Compound; Space group; System; Method; Remark; Result
niobium selenide Nb₅Se₄; I4/m, tetragonal; (101) facet, 9.7 Å film; HSE06; doubtful: it includes the strain energy of another functional's geometry; E_surf 1.42 J/m²
LaCrPoO₆; P3̄1c, trigonal; -; r2SCAN; -; average spin moment m_s per Cr site including the moments it induces 2.75 μ_B
silver magnesium gallium telluride AgMg₂GaTe₄; I4̄2m, tetragonal; N_{Te}, in the growth that favours it most; r2SCAN+rVV10 with HSE06 band edges; further charges may be stable; defect formation energy with E_F halfway between the VBM and CBM 2.18 eV
rock salt-structured BaO(001) covered by Tl(0001); -; -; r2SCAN+rVV10 with HSE06 band edges; -; E_c − E_F at the interface 1.42 eV
TlScSeS; R3m, rhombohedral; -; r2SCAN+rVV10; -; "energy above the convex hull 20 meV/atom; atomization energy per atom 4.60 eV/atom; theoretical density 6.15 g cm⁻³; E_form (SOC) -1.475 eV/atom"
SrGeO2S; Cmcm; -; r2SCAN; -; "elastic shear modulus 29.4 GPa; elastic modulus (E) 76.4 GPa; lateral contraction ratio ν 0.30; theoretical density 4.16 g cm⁻³; bulk modulus of elasticity 54.7 GPa; A^U 3.7"
HgInSI; P3m1; -; r2SCAN+rVV10; -; "conduction-band density-of-states effective mass 0.17 m_0; conduction-band effective DOS at room temperature 1.7e+18 cm^-3; energy of the next conduction band above the lowest one 2.85 eV; effective mass of holes 0.68 m_0; hole DOS mass m_dh 1.9 m_0; VB effective density of states at room temperature 6.6e+19 cm^-3"
CaRu2SiP; I4mm; -; PET-OMat-S (machine-learned potential); -; compression modulus 118 GPa
Sr₂Mg₂Pd intermetallic; C2/c, monoclinic; -; r2SCAN; -; "elastic stiffness C11 40.6 GPa; elastic stiffness C12 16.9 GPa; elastic stiffness C13 24.4 GPa; elastic stiffness C22 52.5 GPa; elastic stiffness C23 21.3 GPa; elastic stiffness C33 49.8 GPa"
HfZr₄Ag intermetallic; P4/mmm, tetragonal; V_{Hf}⁰, 24-atom cell; TM; -; mean density of states in a window of roughly ±0.4 eV centred on E_F 1.135 states/eV per atom
InAsS; P2₁/m, monoclinic; free holes; r2SCAN + SOC; The undoped crystal's own electrons and holes change the coefficient by 10 μV/K or more up to 10²⁰ per cm³ at 300 K, up to 10²⁰ at 600 K and up to 10²⁰ at 900 K, and the second set's often at heavier doping and lower temperature too. Those values, of which some even have their sign reversed, hang on the overlap, and on giving electrons and holes the same relaxation time. r2SCAN can close a real gap. HSE06 gives these bands no gap; Seebeck coefficient (1e+21 cm⁻³ doping, 300 K) 20 μV/K
Ca₂MnIr₃ intermetallic; R3̄m, rhombohedral; -; r2SCAN; -; compression modulus 137 GPa
Ag₂B₂SeS₃; C2, monoclinic; at 600 K; r2SCAN; -; "cubic anharmonic force as a percentage of the harmonic force at classical thermal displacements 24; percentage of the inverse lifetime of heat-carrying phonons due to four-phonon collisions 32; percentage of lattice thermal conductivity from wave-like tunnelling 37"
rhombohedral BaTiO₃; -; -; PBEsol; -; net magnetic moment μ 0.00 Bohr magnetons per atom
LaAu₄Al₃ intermetallic; P4/mmm, tetragonal; -; r2SCAN+D3(BJ)-ATM+SOC; -; mean density of states in a window of roughly ±0.2 eV centred on E_F 0.489 states/eV per atom
ordered Mg₀.₅Zn₀.₅Se; P3m1, trigonal; V_{Se}, site 1a at 0 0 0.62, in the growth that favours it most; r2SCAN+rVV10 with HSE06 band edges; further charges may be stable; "energy of formation for net charge +2 with the electron chemical potential at the VBM -1.10 eV; energy of formation for net charge 0 with the electron chemical potential at the VBM 2.51 eV; energy of formation for net charge -1 with the electron chemical potential at the VBM 5.25 eV; energy of formation for net charge -2 with the electron chemical potential at the VBM 7.89 eV"
lead tin telluride PbSnTe₂; P4/mmm, tetragonal; V_{Pb}; HSE06; -; "(0/−) acceptor level above the valence band 0.00 eV; (0/−) acceptor level below the conduction band 0.28 eV; (−/2−) double acceptor level above the valence band 0.00 eV; (−/2−) double acceptor level below the conduction band 0.28 eV"
yttrium nickel phosphide YNi₅P₂; Immm, orthorhombic; -; r2SCAN; -; "L* 76; CIE 1976 a* coordinate 1; colour coordinate b* 8; C* 8"
cesium barium cadmium sulfide Cs₂BaCd₂S₄; C2/m, monoclinic; -; r2SCAN+rVV10; -; valence-band separation E_v1 − E_v2 0.00 eV
calcium palladium antimonide CaPd₆Sb₄; P6̄m2, hexagonal; -; r2SCAN; -; "intensity reflection coefficient at 450 nm 35 %; intensity reflection coefficient at 550 nm 50 %; intensity reflection coefficient at 633 nm 56 %; intensity reflection coefficient at 650 nm 58 %"
BaScSe₂F; P4/mmm, tetragonal; electron transport; r2SCAN + SOC; -; "Seebeck coefficient (1e+18 cm⁻³ doping, 900 K) -576 μV/K; Seebeck coefficient (1e+19 cm⁻³ doping, 900 K) -379 μV/K; Seebeck coefficient (1e+20 cm⁻³ doping, 900 K) -195 μV/K; Seebeck coefficient (1e+21 cm⁻³ doping, 900 K) -67 μV/K"
NdNiGa₄ intermetallic; Cmcm, orthorhombic; -; r2SCAN; -; "400–700 nm absorption cross section per volume of a sphere in water in the small-particle limit 12 μm²/μm³; 700–1350 nm absorption cross section per volume of a sphere in water in the small-particle limit 4.1 μm²/μm³"
ordered Mg₀.₅Cd₀.₅Te; Pmc2₁, orthorhombic; Cd_{Te}; DD-RSH-CAM; -; "(−/2−) double acceptor level above the valence band 2.91 eV; (−/2−) double acceptor level below the conduction band 0.05 eV"
amorphous Al63Y37 oxide; -; -; r2SCAN+rVV10; "a learned potential made the glass; this method failed its lab check; its conductivities tend to be low"; "κ_AF(300 K) 1.04 W m-1 K-1; α(300 K) 0.437 mm²/s"
AgCuCdSiSe4; I-4; -; r2SCAN; -; E_f -0.45 eV/atom
V₂MoMn₃ intermetallic; P4/mmm, tetragonal; -; r2SCAN; -; "principal EFG component V_zz at the V site -0.17 ×10²¹ V/m²; η_Q(V) 0.00; V quadrupolar coupling constant C_Q (absolute value) 0.208 MHz; position of the highest-frequency peak in the vanadium NQR spectrum 0.045 MHz; principal EFG component V_zz at the Mo site 1.11 ×10²¹ V/m²; η_Q(Mo) 0.00"
strontium palladium silicide SrPdSi₃; I4mm, tetragonal; (100) facet, 10.7 Å film; r2SCAN+SOC; -; theoretical band gap E_g 0.00 eV
V4Rh4Pd5; I4/m; -; r2SCAN; -; "Curie point temperature 82 K; mean-field ordering temperature 175 K; paramagnetic Curie–Weiss temperature 175 K; total magnon bandwidth W_mag 212 meV"
Hg₅O₄Cl₂; Ibam, orthorhombic; (010) facet, top layer Hg, then HgO₂, from the bulk band edges; r2SCAN; -; E_vac − E_VBM 6.19 eV
BaMnO₂Se; Cmcm, orthorhombic; -; r2SCAN; -; "energy above the convex hull 99 meV/atom; atomization energy per atom 4.81 eV/atom; theoretical density 4.87 g cm⁻³"
Rb₅CuO₂Te; P4/mmm, tetragonal; -; r2SCAN+rVV10; -; "phonon free energy F_ph(50 K) 24 meV/atom; phonon free energy F_ph(100 K) 16 meV/atom; phonon free energy F_ph(200 K) -13 meV/atom; phonon free energy F_ph(298 K) -54 meV/atom; phonon free energy F_ph(600 K) -221 meV/atom; phonon free energy F_ph(1000 K) -502 meV/atom"
RbCu₂Br₂Cl; Cmcm, orthorhombic; -; r2SCAN+rVV10; -; "4p orbital population per Rb atom (occupied states) 6.0; band center ε_4p − E_VBM of occupied Rb states -10.89 eV; 3d orbital population per Cu atom (occupied states) 9.9; band center ε_3d − E_VBM of occupied Cu states -1.01 eV; 4p orbital population per Br atom (occupied states) 5.6; band center ε_4p − E_VBM of occupied Br states -3.42 eV"